First-principles data

compound	symmetry	system	theory	result
TiNbSn	Cmcm	(010) surface, ending in Ti over Sn	r2SCAN meta-GGA	outward displacement of the outermost Ti atoms relative to the slab centre -0.17 Å
(112̄1) trigonal Ca1 Mn1 O6 Te1 surface	P312	terminated by half a plane of O, with half a plane of CaO₂, half a plane of O and MnTe beneath	r²SCAN+U	outward displacement of the outermost O atoms relative to the slab centre 0.00 Å
(0 0 1) monoclinic Ca3 Mg1 O8 Si2 surface	P2₁/c	terminated by O (out of CaO₂), with CaO (out of CaO₂), Si, SiO₂, Ca, CaO₃, O, Mg, Mg, O, CaO₃, Ca, SiO₂, Si, CaO₂, CaO₂ and Si beneath	r2SCAN meta-GGA	outward displacement of the outermost O atoms relative to the slab centre -0.19 Å
(0 1 0) orthorhombic H2 K1 O4 P1 surface	Fdd2	H-terminated, with O and O beneath	r2SCAN meta-GGA	outward displacement of the outermost H atoms relative to the slab centre -0.62 Å
(0001) trigonal In4 Li5 surface	P3̄m1	terminated by half a plane of Li, with Li and In beneath	r2SCAN meta-GGA	outward displacement of the outermost Li atoms relative to the slab centre -0.27 Å
Cu2AuPS4	I-42m	(001) surface, ending in half a plane of Cu over 2 S	r2SCAN meta-GGA	outward displacement of the outermost Cu atoms relative to the slab centre -1.00 Å
(1 0 3) tetragonal Ge1 V1 Zr1 surface	I4/mmm	terminated by half a plane of V, with Ge beneath	r2SCAN meta-GGA	outward displacement of the outermost V atoms relative to the slab centre -0.11 Å
LaMgZn2	Fm-3m	(111) surface, ending in half a plane of Mg over Zn	r2SCAN meta-GGA	outward displacement of the outermost Mg atoms relative to the slab centre -0.25 Å
NiCo5S8	F-43m	(100) surface, ending in half a plane of Ni over 2 S	r2SCAN meta-GGA	outward displacement of the outermost Ni atoms relative to the slab centre -1.90 Å
(1 1 1) cubic C1 Ga2 Ti6 surface	Fm3̄m	Ti₃Ga-terminated, with C beneath	r2SCAN meta-GGA	outward displacement of the outermost Ga atoms relative to the slab centre 0.04 Å; outward displacement of the outermost Ti atoms relative to the slab centre 0.00 Å
(1 1 4) tetragonal Co1 Pd7 surface	I4/mmm	Co1 Pd7-terminated, with Co1 Pd7 beneath	r2SCAN meta-GGA	outward displacement of the outermost Pd atoms relative to the slab centre -0.01 Å; outward displacement of the outermost Co atoms relative to the slab centre -0.14 Å
CaNiSn2	Cmcm	(010) surface, ending in Ca over 2 Sn	r2SCAN meta-GGA	outward displacement of the outermost Ca atoms relative to the slab centre -0.21 Å
Th2Ag	I4/mcm	(110) surface, ending in half a plane of Ag over Th	r2SCAN meta-GGA	outward displacement of the outermost Ag atoms relative to the slab centre -0.05 Å
(0 0 1) orthorhombic As2 Ba1 Pd1 surface	Cmcm	As2 Ba1 Pd1-terminated, with As2 Ba1 Pd1 beneath	r2SCAN meta-GGA	outward displacement of the outermost Ba atoms relative to the slab centre 0.08 Å; outward displacement of the outermost Pd atoms relative to the slab centre -0.20 Å
La2InGe2	P4/mbm	(210) surface, ending in half a plane of In over Ge	r2SCAN meta-GGA	outward displacement of the outermost In atoms relative to the slab centre -0.22 Å
Nd3FeGaSe7	P63	(11-20) surface, ending in Nd over Nd and Se	r2SCAN meta-GGA	outward displacement of the outermost Nd atoms relative to the slab centre -0.43 Å
BaSeO3	P21/m	(001) surface, ending in O over Se	r2SCAN meta-GGA	outward displacement of the outermost O atoms relative to the slab centre -0.25 Å
(1 0 0) orthorhombic Ge1 O4 Sn1 surface	Cmmm	O-terminated, with SnGeO₂ beneath	r2SCAN meta-GGA	outward displacement of the outermost O atoms relative to the slab centre 0.06 Å
(1 0 0) orthorhombic Ga3 Hf2 surface	Fdd2	HfGa-terminated, with Ga beneath	r2SCAN meta-GGA	outward displacement of the outermost Hf atoms relative to the slab centre -0.17 Å; outward displacement of the outermost Ga atoms relative to the slab centre 0.05 Å
HoOF	R-3m	(10-11) surface, ending in F over Ho	r2SCAN meta-GGA	outward displacement of the outermost F atoms relative to the slab centre 0.03 Å
SmTiO3Cl	C2/m	(001) surface, ending in Cl over Sm	r2SCAN meta-GGA	outward displacement of the outermost Cl atoms relative to the slab centre 0.19 Å
(1 1 0) orthorhombic Ga1 La2 Rh2 surface	Cmce	terminated by half a plane of Ga, with LaRh beneath	r2SCAN meta-GGA	outward displacement of the outermost Ga atoms relative to the slab centre -0.25 Å
YCr2SiC	Cmcm	(100) surface, ending in YCr2SiC over YCr2SiC	r2SCAN meta-GGA	outward displacement of the outermost Cr atoms relative to the slab centre -0.02 Å; outward displacement of the outermost Y atoms relative to the slab centre -0.25 Å; outward displacement of the outermost Si atoms relative to the slab centre 0.17 Å; outward displacement of the outermost C atoms relative to the slab centre -0.22 Å
(1 0 0) cubic B6 Ba1 surface	Pm3̄m	terminated by half a plane of Ba, with B beneath	r2SCAN meta-GGA	outward displacement of the outermost Ba atoms relative to the slab centre -0.05 Å